| formula | space group | functional | remark | net moment per formula unit [μB] |
|---|---|---|---|---|
| rhombohedral Li7 S6 U1 | #146 | DFT-r2SCAN | - | 0.00 |
| triclinic C26H32N6NiO8 | #2 | r²SCAN+rVV10 | - | 2.00 |
| orthorhombic Ag1 Co1 In1 Sb1 | #31 | DFT-PBE | another spin order may be lower | 0.58 |
| Co4Ge | I4/m | DFT-r2SCAN | - | 6.7 |
| rhombohedral Cu1 F6 Mo1 | #148 | DFT-r2SCAN | another spin order may be lower | 1.00 |
| rhombohedral As2 Ra1 U1 | #166 | r²SCAN+rVV10 | - | 2.0 |
| orthorhombic K2 P2 Si1 | #72 | DFT-HSE06 | - | 0.00 |
| DyCd | Pm-3m | rMS-RPBEl | other calculations of this phase find no net moment | 4.73 |